{"compound": "cubic ZrNi₄Zn", "space_group": "No. 216", "method": "PBEsol", "unit cell volume (Z = 4) [Å³]": 298.6}
{"compound": "hexagonal Na₂LiAg₃Bi₂", "space_group": "No. 191", "method": "r2SCAN+rVV10", "unit cell volume [Å³]": 525.1, "number of atoms in the cell": 16}
{"compound": "wurtzite aluminium nitride", "method": "LDA", "unit cell volume [Å³]": 41.03, "number of formula units Z": 2}
{"compound": "rhombohedral ordered Mg₀.₄Zn₀.₆O", "space_group": "No. 160", "method": "r2SCAN", "unit cell volume (hexagonal axes) [Å³]": 354.8, "number of atoms in the cell": 30, "volume per atom [Å³]": 11.83}